| Formula | Space group | Theory | Result |
|---|---|---|---|
| Sn₂GeSi₅ | Cm, no. 8 | MACE-MPA-0 (machine-learned potential) | volume of the unit cell 385.7 Å³; number of formula units Z 2; volume per atom 24.11 Å³ |
| Sc₃InN₂ | P6₃/mmc, no. 194 | DFT-PBEsol | volume of the unit cell 178.1 Å³; number of formula units Z 2 |
| MgSiF6 | P42nm | DFT-r2SCAN | volume of the unit cell (16 atoms) 174.7 Å³ |
| Zr₆AlP₂ | P6̄2m, no. 189 | DFT-r2SCAN | volume of the unit cell (Z = 1) 176.1 Å³; volume per atom 19.57 Å³ |
| ScZr₂Au₃Al₃ | Amm2, no. 38 | PBEsol+SOC | volume of the unit cell 325.5 Å³; number of formula units Z 2 |
| alpha-MoB2 | P6/mmm | PET-OMat-S (machine-learned potential) | volume of the unit cell (Z = 1) 26.39 Å³ |
| MoPBr | P6̄m2, no. 187 | PBE+D3(BJ) | volume of the unit cell 106.7 Å³; number of atoms in the cell 6 |
| ZrNbN | P4/nmm, no. 129 | DFT-r2SCAN | volume of the unit cell 86.76 Å³; number of formula units Z 2; volume per atom 14.46 Å³ |
| triclinic silver dimolybdate | - | DFT-HSE06 | volume of the unit cell 314.5 Å³; number of formula units Z 2; volume per atom 14.30 Å³ |
| Fe₄Ni₁₅Zn | P4/mmm, no. 123 | DFT-r2SCAN | volume of the unit cell (20 atoms) 217.2 Å³; volume per atom 10.86 Å³ |
| Ra3Mo2O9 | R-3m | r2SCAN+U | volume of the unit cell (hexagonal axes) 630.0 Å³; number of formula units Z 3 |
| BaCa | R3̄m, no. 166 | DFT-r2SCAN | volume of the unit cell (hexagonal axes) 317.5 Å³; number of formula units Z 3; volume per atom 52.91 Å³ |
| Ta₂B₂O₇(C₂O₄) | Cm, no. 8 | DFT-PBE | volume of the unit cell 614.0 Å³; number of formula units Z 2 |
| Sc₂SSe₂ | R3̄m, no. 166 | rVV10 | volume of the unit cell (hexagonal axes) 349.9 Å³; number of formula units Z 3 |
| cuprous oxide | Pn3̄m, no. 224 | DFT-PBEsol | volume of the unit cell 75.77 Å³; number of formula units Z 2 |
| In₂GaPSb₂ | P3m1, no. 156 | DFT-r2SCAN | volume of the unit cell 179.2 Å³; number of atoms in the cell 6 |
| MnIr2Al | P4/mmm | DFT-HSE06 | volume of the unit cell 55.01 Å³; number of formula units Z 1; volume per atom 13.75 Å³ |
| rock-salt cadmium oxide | - | TPSS | volume of the unit cell 106.7 Å³; number of formula units Z 4 |
| ZrReN₂ | Pnma, no. 62 | DFT-PBEsol | volume of the unit cell 170.7 Å³; number of formula units Z 4 |
| PbZnS₂ | Pmn2₁, no. 31 | DFT (LDA) | volume of the unit cell 188.9 Å³; number of formula units Z 2 |
| NbVO₄ | I4₁, no. 80 | r2SCAN+rVV10 | volume of the unit cell (48 atoms) 527.5 Å³ |
| RbAg₂NbSe₄ | C2/m, no. 12 | DFT-r2SCAN | volume of the unit cell (Z = 4) 951.7 Å³ |
| AgZn₂AlS₄ | I4̄2m, no. 121 | DFT-HSE06 | volume of the unit cell 330.4 Å³; number of formula units Z 2; volume per atom 20.65 Å³ |
| BaIr₂In₅ | Immm, no. 71 | DFT-r2SCAN | volume of the unit cell (16 atoms) 390.4 Å³ |